Computed values

* S5 Sb1 Y6 [C2/m]: DFT (r2SCAN) (remark: metallic, and in good metals electrons carry most of the heat) Pugh's ductility index (B/G) 1.84, P-wave velocity VP 5.56 km/s, sound velocity vT (shear mode) 3.12 km/s, average acoustic velocity 3.48 km/s, Debye temperature 366 K, minimum phonon thermal conductivity 0.82 W/m·K
* Li2(UO2)3(P2O7)2 [P-1]: DFT (r2SCAN) Pugh's ductility index (B/G) 1.73, P-wave velocity VP 4.25 km/s, sound velocity vT (shear mode) 2.43 km/s, average acoustic velocity 2.70 km/s, Debye temperature 332 K, minimum phonon thermal conductivity 0.86 W/m·K
* F10 In3 Tl1 [Pmma]: DFT (r2SCAN) Pugh's ductility index (B/G) 1.87, P-wave velocity VP 3.77 km/s, sound velocity vT (shear mode) 2.10 km/s, average acoustic velocity 2.34 km/s, Debye temperature 284 K, minimum phonon thermal conductivity 0.74 W/m·K
* Cr1 Cu1 Fe1 Se4 [P4122]: DFT (r2SCAN) (remark: metallic, and in good metals electrons carry most of the heat) Pugh's ductility index (B/G) 2.43, P-wave velocity VP 4.43 km/s, sound velocity vT (shear mode) 2.28 km/s, average acoustic velocity 2.56 km/s, Debye temperature 283 K, minimum phonon thermal conductivity 0.69 W/m·K
* F1 O3 V1 Zn1 [P21/m]: DFT (r2SCAN) Pugh's ductility index (B/G) 3.05, P-wave velocity VP 6.33 km/s, sound velocity vT (shear mode) 3.02 km/s, average acoustic velocity 3.40 km/s, Debye temperature 456 K, minimum phonon thermal conductivity 1.4 W/m·K
* Al1 Pd4 Y1 [Cmmm]: DFT (r2SCAN) (remark: metallic, and in good metals electrons carry most of the heat) Pugh's ductility index (B/G) 2.96, P-wave velocity VP 4.90 km/s, sound velocity vT (shear mode) 2.36 km/s, average acoustic velocity 2.66 km/s, Debye temperature 306 K, minimum phonon thermal conductivity 0.80 W/m·K
* O12 Sb3 Tl1 Zn4 [R3]: DFT (r2SCAN) Pugh's ductility index (B/G) 2.52, P-wave velocity VP 5.45 km/s, sound velocity vT (shear mode) 2.78 km/s, average acoustic velocity 3.11 km/s, Debye temperature 398 K, minimum phonon thermal conductivity 1.1 W/m·K
* Mn1 Pt1 Zn2 [Pmmn]: DFT (r2SCAN) (remark: metallic, and in good metals electrons carry most of the heat) Pugh's ductility index (B/G) 2.53, P-wave velocity VP 4.39 km/s, sound velocity vT (shear mode) 2.23 km/s, average acoustic velocity 2.50 km/s, Debye temperature 308 K, minimum phonon thermal conductivity 0.84 W/m·K